First-principles data

Crystal & Symmetry & Case & Method & Remark & Result \\
\hline
ZnAgSr$_{2}$ & P4/mmm, #123 & - & OFR2 & - & DOS near E$_{F}$ (about ±0.2 eV) 0.835 states/eV per atom; average band velocity magnitude at E$_{F}$ 4.716 10⁵ m/s \\
Pd$_{2}$ZrCa & P4/mmm, #123 & - & r²SCAN & - & reflectivity at 450 nm 42 %; reflectivity at 550 nm 49 %; reflectivity at 633 nm 58 %; reflectivity at 650 nm 61 % \\
ordered SiSe$_{1.5}$S$_{0.5}$ & Cm, #8 & - & r²SCAN and r²SCAN+rVV10 & signs depend on the cell's orientation & r$_{21}$ 0.02 pm/V; r$_{23}$ -0.01 pm/V; r$_{33}$ -0.01 pm/V; r$_{31}$ -0.01 pm/V \\
In$_{7}$AgSr$_{2}$ & P-4m2, #115 & - & r²SCAN & - & ratio of absorption cross-section to particle volume for a small sphere suspended in water at wavelengths of 400 to 700 nm 12 μm²/μm³; ratio of absorption cross-section to particle volume for a small sphere suspended in water at wavelengths of 700 to 1350 nm 5.0 μm²/μm³ \\
ZnF$_{2}$ (101) [P4$_{2}$/mnm] grown on Bi$_{2}$O$_{3}$ (010) [P2$_{1}$/c] & - & - & r²SCAN+rVV10 & - & work per unit area to separate the interface into two free surfaces 0.724 J m⁻²; minimum atom–atom distance between film and substrate 1.89 angstrom; interface dipole 0.964 eV \\
MFM-300(V(IV)) (C$_{16}$H$_{6}$O$_{10}$V$_{2}$) & - & - & r²SCAN+rVV10 & - & avg. Bader vol. (V) 7.1 Å3; avg. Bader vol. (H) 6.3 Å3; avg. Bader vol. (C) 9.4 Å3; avg. Bader vol. (O) 15.4 Å3 \\
Au3Cu on Si(110) & - & - & r²SCAN & - & areal energy density of the interface 0.49 J m⁻² \\
SnZnSc$_{2}$ & P4/mmm, #123 & - & r²SCAN & - & Re(ε) at 633 nm 3.4; imaginary relative permittivity (2nk) at 633 nm 13 \\
bixbyite indium oxide & Ia-3, #206 & Si atom occupying an In lattice site paired with an Al atom occupying an In lattice site (SiIn–AlIn) & HSE & - & net spin magnetic moment m$_{s}$ at defect charge +2 1 μB; net spin magnetic moment m$_{s}$ at defect charge +1 0 μB \\
Si–a-Zr$_{0.9}$Hf$_{0.1}$O$_{2}$ interface & - & - & r²SCAN & a learned potential made the glass; this method failed its lab check & volumetric mass density of the gate dielectric 5.627 g/cc; high-frequency dielectric constant of the insulator 4.476 \\
Rh$_{2}$CaGe$_{2}$ & I4/mmm, #139 & - & r²SCAN & - & density of states at the Fermi energy 0.27 per eV per atom \\
BeSeO & P2$_{1}$3, #198 & - & GGA-PBEsol & - & hole eff. mass (directional harmonic avg.) 0.731 m_e; largest normal-mode wavenumber at the simulation cell's Brillouin-zone center 558.9 cm-1 \\